Calculated properties

At the LDA level, Li8SnO6 (P63cm) shows a cell volume V (30 atoms) of 280.4 Å³.

According to PBE, rock-salt SnTe has a cell volume V of 261.1 Å³ and a number of formula units Z of 4.

At the r²SCAN level, KTe (Pbam) shows a cell volume V of 288.5 Å³, a number of atoms in the cell of 8 and a volume per atom of 36.06 Å³.

At the PBE+D3(BJ) level, Sb2Se2Te (R-3m) shows a cell volume V (hexagonal axes) of 417.9 Å³ and a number of formula units Z of 3.

At the r²SCAN level, Y2ThCo (Pnma) shows a cell volume V of 429.8 Å³, a number of formula units Z of 4 and a volume per atom of 26.86 Å³.

At the PBEsol level, La4PtPS2 (P2/m) shows a cell volume V (Z = 1) of 205.4 Å³.

At the r²SCAN level, Hf5VC6 (C2/m) shows a cell volume V (Z = 2) of 285.6 Å³.

At the PBEsol level, YPtGe3 (I4mm) shows a cell volume V (Z = 2) of 191.2 Å³ and a volume per atom of 19.12 Å³.

At the rSCAN level, CaCdO2 (P4/mmm) shows a cell volume V (4 atoms) of 53.71 Å³.

According to SCAN+rVV10, YCu3As2 (P-3m1) has a cell volume V (Z = 1) of 94.84 Å³ and a volume per atom of 15.81 Å³.

At the MACE-MPA-0 (machine-learned potential) level, MgSnO3 (R32) shows a cell volume V (hexagonal axes, Z = 6) of 349.0 Å³.

According to SevenNet-l3i5 (machine-learned potential), tetragonal Tl2Ba2CuO6 has a cell volume V (22 atoms) of 365.4 Å³.

At the SCAN level, Cs2IBr (P4/mmm) shows a cell volume V of 176.4 Å³ and a number of formula units Z of 1.

According to SevenNet-l3i5 (machine-learned potential), WHf2VO8 (C222) has a cell volume V (Z = 2) of 325.5 Å³ and a volume per atom of 13.56 Å³.

At the PBE level, Al4As3P (P-43m) shows a cell volume V of 182.7 Å³, a number of formula units Z of 1 and a volume per atom of 22.83 Å³.

According to PET-OMat-S (machine-learned potential), MgZn5 (P-62m) has a cell volume V (Z = 1) of 95.83 Å³.

According to r²SCAN, NaNbN2 (I41/amd) has a cell volume V (16 atoms) of 177.3 Å³.

At the r²SCAN level, ordered Cd0.8Mg0.2Se0.4Te0.6 (R3m) shows a cell volume V (hexagonal axes) of 967.2 Å³ and a number of atoms in the cell of 30.

At the r2SCAN+D3(BJ) level, MgAl2SiO6 (R-3) shows a cell volume V (hexagonal axes, 30 atoms) of 264.4 Å³.

At the PBEsol level, TlCr5Se8 (C2/m) shows a cell volume V of 547.1 Å³, a number of formula units Z of 2 and a volume per atom of 19.54 Å³.

According to PBE, In4AsP3 (P-43m) has a cell volume V of 217.7 Å³ and a number of formula units Z of 1.

According to r²SCAN, Na2Ag4S3 (C2/m) has a cell volume V (36 atoms) of 728.6 Å³.

At the r²SCAN level, Sr2As7I (P21/m) shows a cell volume V (Z = 2) of 565.4 Å³.

At the r²SCAN level, Ca2RhSbO6 (P21/c) shows a cell volume V (20 atoms) of 234.8 Å³.

At the r²SCAN level, KPt(PO4)2 (C2/m) shows a cell volume V of 329.3 Å³ and a number of atoms in the cell of 24.

At the r²SCAN level, Cs2TeO2F4 (I4/mmm) shows a cell volume V of 390.4 Å³, a number of formula units Z of 2 and a volume per atom of 21.69 Å³.

At the SevenNet-0+D3(BJ) (machine-learned potential) level, ordered Ba0.5Sr0.5HfO3 (P4/mmm) shows a cell volume V of 142.9 Å³ and a number of atoms in the cell of 10.

According to PBE, Na2CdSi (F-43m) has a cell volume V of 338.1 Å³ and a number of atoms in the cell of 16.

At the PET-OMat-S (machine-learned potential) level, Hf2Si2PCl (P4mm) shows a cell volume V (6 atoms) of 102.7 Å³.

According to r²SCAN, CdS2O7 (C2/c) has a cell volume V (40 atoms) of 581.6 Å³ and a volume per atom of 14.54 Å³.

At the SG4 level, Ti2PtNiCu2Al2 (P-4m2) shows a cell volume V of 107.7 Å³, a number of atoms in the cell of 8 and a volume per atom of 13.47 Å³.

At the PBEsol level, Sr2ZrOsO6 (P4/mmm) shows a cell volume V of 129.9 Å³ and a number of formula units Z of 1.